We ran r2SCAN on trirutile FeTa2O6 and found that its mean voltage with Li down to 0.05 V is 0.94 V, its capacity for Li down to 0.05 V is 626 mAh/g and its change of volume with Li down to 0.05 V is 84 %.